First-principles data

Calculations on CdAg$_2$ZrSc$_2$ in P4/mmm, tetragonal (face: (0 0 1)) with DFT (r2SCAN) yield a surface energy of the lowest termination of (001) of 1.15 J/m² and a work function of the lowest termination of (001) of 3.92 eV.